Computed values

magnesium selenide (MgSe) (space group P4₂/mnm) | PET-MAD-S 1.6 (machine-learned potential) | conventional cell volume (Z = 4): 220.3 Å³ | volume per atom: 27.54 Å³
Ba₂ScAlTe₅ (space group Cmc2₁) | r2SCAN+rVV10 | volume of the unit cell: 1236 Å³ | number of atoms in the cell: 36
lithium indium oxide (LiInO₂) (space group R3̄m) | r2SCAN+rVV10 | unit cell volume (hexagonal axes, 12 atoms): 129.2 Å³
yttrium oxybromide (YOBr) (space group R3̄m) | r2SCAN+D3(BJ) | cell volume V (hexagonal axes): 374.6 Å³ | number of atoms in the cell: 18
potassium azide (KN₃) (space group R3̄m) | GGA-PBEsol | unit cell volume (hexagonal axes, 12 atoms): 240.1 Å³
NaTaSeF4 (space group Pm) | r2SCAN+rVV10 | volume of the conventional unit cell (14 atoms): 246.4 Å³
orthorhombic nickel monosilicide (space group Pnma) | r²SCAN | unit cell volume: 95.12 Å³ | number of formula units Z: 4
CaLaMg₂Au₄ (space group R3̄m) | r²SCAN | unit-cell volume (hexagonal axes, Z = 3): 543.6 Å³
Ag₂CuAl (space group P4mm) | LDA | unit cell volume: 57.41 Å³ | number of atoms in the cell: 4 | volume per atom: 14.35 Å³
PtNi₂B (space group Cmcm) | GGA-PBEsol | cell volume: 165.3 Å³ | number of atoms in the cell: 16 | volume per atom: 10.33 Å³
Mg4CdHgBe2Se8 (space group Pm) | r²SCAN | unit cell volume: 393.7 Å³ | number of formula units Z: 1 | volume per atom: 24.60 Å³
MgSc2Ir (space group Fm-3m) | r²SCAN | cell volume: 297.1 Å³ | number of formula units Z: 4
WMoRuNi (space group P1̄) | r²SCAN | unit cell volume: 55.20 Å³ | number of atoms in the cell: 4
molybdenum monoarsenide (MoAs) (space group I4₁md) | GGA-PBEsol | conventional cell volume (Z = 4): 126.9 Å³ | volume per atom: 15.86 Å³
Sn₃S₂Se (space group I4/mmm) | GGA-PBEsol | unit cell volume (12 atoms): 293.8 Å³ | volume per atom: 24.49 Å³
Au₂NiSn (space group F4̄3m) | LDA | cell volume V (16 atoms): 258.0 Å³